- cubic CH₄ (#217): HSE06+BSE median photon energy of the optical transitions 9.729 eV
- LuScC3N6 (Cm): TASK median photon energy of the optical transitions 7.777 eV